First-principles data

Within DFT (r2SCAN), PdGe₂ in Cmce is found to have a states at the Fermi level per eV per atom of its element (Pd 4d) of 0.22, a states at the Fermi level per eV per atom of its element (Ge 4s) of 0.10 and a states at the Fermi level per eV per atom of its element (Ge 4p) of 0.27. Cu₃Te₂ in P2₁/m was studied in hybrid DFT (HSE06), where its calculated band gap equals 0.00 eV. CsCrC₂O₆ in R3̄ (temp. 600 K) was studied in r2SCAN+U, where its median speed (heat carriers along the worst direction) equals 2.1 km/s and its median lifetime (heat carriers along the worst direction) equals 6.4 ps. Within r2SCAN+rVV10, a-Ti₀.₈₃Bi₀.₁₇O₁.₉₁₅ (remark: a learned potential made the glass) is found to have a mean Born charge (Bi) of 4.77 e, a mean Born charge (O) of -2.71 e and a mean Born charge (Ti) of 5.27 e. Within DFT (r2SCAN), a (001)-oriented surface of Al₂ZnSeS₃ in P1 (top layer a half-occupied layer of Al, then 2 S and, on the other side, top layer a half-occupied layer of Al, then Se) is found to have a mean surface energy of 0.87 J/m², a filled surface states above valence top of 0.55 eV, an empty surface states below conduction bottom of 0.60 eV and a mean tensile surface stress averaged over directions of -0.4 N/m. C₁₂H₁₂BF₂N₃O in P1̄ was studied in r2SCAN+rVV10, where its elastic constant (C24) equals 1.5 GPa, its elastic constant (C25) equals 0.2 GPa, its elastic constant (C26) equals -0.5 GPa, its elastic constant (C34) equals -0.1 GPa, its elastic constant (C35) equals -1.2 GPa and its elastic constant (C36) equals 0.8 GPa. Within r2SCAN+SOC, a (112̄0)-oriented surface of PtSrBaSi in R3m (t_film = 8.5 Å) is found to have a density of states within about 0.2 eV of the Fermi level of 0.952 states/eV per atom. Within r2SCAN+rVV10, Bi₃Ba₄NaO in I4/mcm is found to have an energy above hull of 0.0 meV/atom, a cohesive energy of 3.75 eV/atom, a density of 6.21 g/cm³ and a formation energy with spin-orbit coupling of -1.466 eV/atom. a-Hf₀.₄Ta₀.₃₅Ba₀.₂₅O₁.₉₂₅ was studied in r2SCAN+rVV10 (remark: a learned potential made the glass), where its mean Born charge (Ba) equals 2.86 e, its mean Born charge (Hf) equals 4.84 e, its mean Born charge (O) equals -2.35 e and its mean Born charge (Ta) equals 5.33 e. LiEuGe2 in Pnma was studied in DFT (r2SCAN), where its mean Bader charge (Li) equals 0.85 e, its mean Bader charge (Eu) equals 1.32 e and its mean Bader charge (Ge) equals -1.09 e. Within optB88-vdW, Hf₂PTe₂ in R3̄m (in the Hf₂PSe₂ lattice) is found to have a lowest optical phonon at the zone centre (negative if imaginary) of 79.89 cm⁻¹. LaRhAl4Ge2 in P4/mmm was studied in DFT (r2SCAN), where its shear modulus equals 51.5 GPa, its Young's modulus equals 132 GPa, its Poisson ratio equals 0.28, its density equals 5.49 g/cm³, its hydrostatic bulk modulus equals 100 GPa and its universal anisotropy index equals 0.25. Xe (110) on top of TiO₂ (101) [I4₁/amd] was studied in r2SCAN+rVV10, where its work of separation equals 0.15 J/m², its shortest distance across equals 3.43 Å and its interface dipole equals -0.19 eV. Within DFT (PBE), SnZrS₃ in Pnma (remark: the highest of several in any direction) is found to have a LO phonon at Γ of 321 cm⁻¹. Within r2SCAN+rVV10, Y₄LaTe₅ in Immm is found to have a width of hyperbolic range of 0.00 eV and a mean interband ε2 from 800 to 2500 nm of 3.2. zincblende MgTe was studied in r2SCAN+rVV10, where its largest acousto-optic figure of merit for longitudinal sound equals 1.33 10⁻¹⁵ s³/kg, its largest Brillouin figure n⁷p²/ρv equals 38.3 10⁻⁹ m² s/kg, its change of the mean refractive index with pressure equals 3.07 10⁻³ per GPa and its largest stress-optic coefficient equals 23.8 per TPa. Within r2SCAN+rVV10 with HSE06 band edges, NbSi₂ (0001) on top of BaSnO₃ (100) (remark: this method failed a lab check: a barrier's change between two metals on one substrate) is found to have an electron barrier of -0.668 eV and a hole barrier of 3.25 eV. C₁₀H₁₀AgBF₄N₄S in P2₁2₁2 was studied in r2SCAN+rVV10, where its mean Bader charge (Ag) equals 0.64 e, its mean Bader charge (B) equals 2.52 e, its mean Bader charge (C) equals 0.44 e, its mean Bader charge (N) equals -1.31 e, its mean Bader charge (H) equals 0.11 e and its mean Bader charge (S) equals 0.06 e. Within DFT (r2SCAN), Ba2Ag4Sn5 in Immm is found to have an absorption of a small sphere in water (400 to 700 nm) of 18 μm²/μm³ and an absorption of a small sphere in water (700 to 1350 nm) of 5.1 μm²/μm³. Within DFT (PBEsol), AgSrAsO₄ in Cmcm (remark: without LO-TO splitting) is found to have a top optical phonon of 801 cm⁻¹. Within SCAN+rVV10, ZnAuMg in Imma is found to have a density of states within about 0.2 eV of the Fermi level of 0.237 states/eV per atom. La₂GeAs in Cmcm was studied in r2SCAN+rVV10, where its reflectance (450 nm) equals 39 %, its reflectance (550 nm) equals 38 %, its reflectance (633 nm) equals 37 % and its reflectance (650 nm) equals 37 %. Sn₄Ga₂Mn₆Zr in P6/mmm was studied in DFT (r2SCAN), where its quadrupole coupling size (Mn) equals 25.4 MHz, its highest NQR line (Mn) equals 7.61 MHz, its field gradient Vzz (Ga) equals -11.5 ×10²¹ V/m², its field gradient's asymmetry (Ga) equals 0.00, its quadrupole coupling size (Ga) equals 47.7 MHz and its highest NQR line (Ga) equals 23.8 MHz. Within full matrix elements in PBEsol, on HSE06's bands, Sr3CaO4 in Pm-3m is found to have an electron mobility from full matrix elements of 27 cm²/(V s).